{"compound": "Au2 Na2 P1 Rb2 Sb1", "space_group": "Pm", "method": "PET-MAD-S 1.6+D3(BJ) (machine-learned potential)", "unit cell volume [Å³]": 223.9, "number of atoms in the cell": 8, "volume per atom [Å³]": 27.98}
{"compound": "In1 Mo3 Se3", "space_group": "P6_3/m", "method": "LDA", "unit cell volume (14 atoms) [Å³]": 287.3}